compound  symmetry  case  method  remark  result
AlVO4  P3121  -  r²SCAN+U  -  incompressibility 13 GPa
cubic perovskite RbMgF3  -  n-type carriers  HSE06+SOC  -  Seebeck coefficient at 900 K and a carrier concentration of 1e+18 cm⁻³ -539 μV K⁻¹; Seebeck coefficient at 900 K and a carrier concentration of 1e+19 cm⁻³ -342 μV K⁻¹; Seebeck coefficient at 900 K and a carrier concentration of 1e+20 cm⁻³ -159 μV K⁻¹
PbGeO4  Pnc2  -  PBEsol  -  frequency of the lowest Γ-point optical mode (negative values denote imaginary frequencies) 91.14 cm⁻¹
Rh2TaSn  I4/mmm  -  r2SCAN  -  magnetization M 0.12 μB per atom
CB4Cl6O  R3m  external pressure of 1.5 GPa  HSE06+D3(BJ)  without LO-TO splitting  ω_max(Γ) 2268 cm⁻¹
Na10O3Cl4  I4/mmm  -  r2SCAN  -  modulus of rigidity 22 GPa; elastic modulus 55 GPa
half-Heusler TiNiSn  F-43m  -  r2SCAN  -  total (electronic + ionic) dielectric constant 28.5
YMg5Ir2  Immm  -  r2SCAN  -  density of electronic states at εF 0.37 per eV per atom
PbSb2Te4  R-3m  p-type carriers  r²SCAN+SOC  The undoped crystal's own electrons and holes change the coefficient by 10 μV/K or more up to 10¹⁸ per cm³ at 300 K, up to 10¹⁹ at 600 K and up to 10²⁰ at 900 K, and the second set's often at heavier doping and lower temperature too. Those values hang on the gap, and on giving electrons and holes the same relaxation time. r2SCAN usually makes a gap too narrow. HSE06 gives these bands a gap of 0.12 eV  Seebeck coefficient at 300 K and a carrier concentration of 1e+18 cm⁻³ 149 μV K⁻¹; Seebeck coefficient at 300 K and a carrier concentration of 1e+19 cm⁻³ 166 μV K⁻¹; Seebeck coefficient at 300 K and a carrier concentration of 1e+20 cm⁻³ 113 μV K⁻¹; Seebeck coefficient at 300 K and a carrier concentration of 1e+21 cm⁻³ 32 μV K⁻¹
tetragonal CaTiO3 perovskite (101)  -  terminated by a half layer of CaO over O, from the bulk band edges  HSE06  -  E_vac − E_CBM 3.72 eV
IrP2  P21/c  Ir vacancy  r²SCAN with HSE06 band edges  further charges may be stable  number of unpaired spins in charge state 0 1; number of unpaired spins in charge state -1 2
BaSi2B2O8  Pnma  -  r2SCAN  -  a-axis hole mass mh,a 7.8 m₀; mh* (∥ c) 12 m₀; mh* along b 17 m₀
Sr21In8Pb7  Fm-3m  -  r2SCAN  -  formation energy per atom -0.65 eV/atom
amorphous Be0.5Hf0.5O1.29N0.14 on 4H-SiC  -  -  r²SCAN with hybrid band edges  a learned potential made the glass  valence band offset of 4H-SiC with respect to Be0.5Hf0.5O1.29N0.14 1.709 eV
Sr2NiRh2  P-3m1  -  r2SCAN  the magnetic order is undecided  maximum local magnetic moment 0.56 Bohr magnetons; saturation magnetic polarisation Js 0.00 T; modulus of the electron spin polarization P(EF) 0.00 %; lowest energy among non-FM spin configurations, referenced to FM -1 meV per magnetic atom
Ca2GeSi2  C2/m  -  r2SCAN  -  resistivity × MFP, worst axis 73.0 ×10⁻¹⁶ Ω m²